HISS predicts that Ba2CaB2S6 (space group No. 12) has a cell volume of 528.0 Å³ and a number of atoms in the cell of 22. DFT-r2SCAN gives K4In3AlP4 (space group No. 6) a cell volume of 338.9 Å³ and a number of formula units Z of 1. HSE06+D3(BJ) gives InAlO3 (space group No. 12) a cell volume (20 atoms) of 224.9 Å³ and a volume per atom of 11.24 Å³. MACE-MPA-0 (machine-learned potential) predicts that In3AlGa2Sb6 (space group No. 157) has a cell volume (Z = 1) of 394.9 Å³ and a volume per atom of 32.91 Å³. optB86b-vdW gives SbTe3 (space group R-3m) a cell volume (hexagonal axes) of 779.8 Å³ and a number of formula units Z of 6. DFT-r2SCAN predicts that Cu2Au2In3Sn (space group No. 25) has a cell volume (8 atoms) of 156.6 Å³ and a volume per atom of 19.57 Å³. DFT (LDA) gives Al3As2P (space group No. 119) a cell volume of 258.2 Å³, a number of formula units Z of 2 and a volume per atom of 21.52 Å³. DFT-PBE predicts that YC2 (yttrium dicarbide) (space group No. 139) has a cell volume (Z = 2) of 67.40 Å³. DFT-r2SCAN gives Y2IrO5 (space group R-3m) a cell volume (hexagonal axes) of 291.8 Å³ and a number of formula units Z of 3. DFT-r2SCAN gives Li2SnO3 (lithium stannate) (space group No. 12) a cell volume of 238.3 Å³ and a number of formula units Z of 4. rMS-RPBEl predicts that B20 cobalt monosilicide has a cell volume (8 atoms) of 84.96 Å³ and a volume per atom of 10.62 Å³. rev-vdW-DF2 predicts that MnFeSe2 (space group No. 115) has a cell volume (4 atoms) of 72.41 Å³. DFT-PBEsol gives GaAl2Sb3 (space group P3m1) a cell volume of 348.9 Å³, a number of atoms in the cell of 12 and a volume per atom of 29.08 Å³. PET-MAD-S 1.6 (machine-learned potential) predicts that Ti3GeO8 (space group No. 3) has a cell volume of 119.3 Å³ and a number of atoms in the cell of 12. DFT-r2SCAN gives Y7LuC3N (space group R3m) a cell volume (hexagonal axes) of 798.7 Å³, a number of formula units Z of 3 and a volume per atom of 22.19 Å³. BLYP gives CdSc2CSn (space group No. 123) a cell volume (5 atoms) of 99.21 Å³ and a volume per atom of 19.84 Å³. revTPSS predicts that MoPt12 (space group No. 204) has a cell volume of 403.4 Å³ and a number of formula units Z of 2. DFT-PBEsol gives ReRh2 (space group Immm) a cell volume (6 atoms) of 82.51 Å³ and a volume per atom of 13.75 Å³. DFT-r2SCAN gives K5AgTe3 (space group No. 189) a cell volume (Z = 1) of 395.0 Å³ and a volume per atom of 43.88 Å³. DFT-r2SCAN gives Sr2PtP (space group Amm2) a cell volume of 210.9 Å³ and a number of formula units Z of 2. MACE-MPA-0 (machine-learned potential) predicts that YCu2InO4 (space group No. 12) has a cell volume of 243.0 Å³ and a number of formula units Z of 2. PET-OMAD-S (machine-learned potential) gives Mg3PBr3 (space group No. 221) a cell volume (Z = 1) of 156.8 Å³. DFT-PBE predicts that RhCuAl4 (space group P4/mmm) has a cell volume (Z = 1) of 100.9 Å³. r2SCAN+rVV10 predicts that CsBi3Se5 (space group No. 62) has a cell volume of 1164 Å³ and a number of formula units Z of 4. DFT-PBEsol predicts that InAl5N6 (space group No. 8) has a cell volume of 269.2 Å³, a number of atoms in the cell of 24 and a volume per atom of 11.22 Å³. DFT-r2SCAN gives InGaPAs (space group No. 31) a cell volume (8 atoms) of 193.4 Å³ and a volume per atom of 24.18 Å³. Stillinger-Weber (force field) gives Cd3HgS2Te2 (space group Pm) a cell volume of 232.5 Å³, a number of atoms in the cell of 8 and a volume per atom of 29.06 Å³. vdW-DF3-opt2 gives Heusler Ni2MnIn a cell volume of 216.3 Å³ and a number of atoms in the cell of 16. DFT-HSE06 gives MgPbSnSe3 (space group No. 156) a cell volume (6 atoms) of 154.7 Å³ and a volume per atom of 25.78 Å³. PET-OMAD-S (machine-learned potential) gives CaIn2CdCl6 (space group No. 146) a cell volume (hexagonal axes) of 835.6 Å³ and a number of atoms in the cell of 30. DFT-PBEsol gives LaRuFe2O6 (space group R3) a cell volume (hexagonal axes) of 338.0 Å³, a number of formula units Z of 3 and a volume per atom of 11.27 Å³. DFT-PBEsol predicts that Zr3GeO (space group No. 63) has a cell volume (20 atoms) of 326.7 Å³.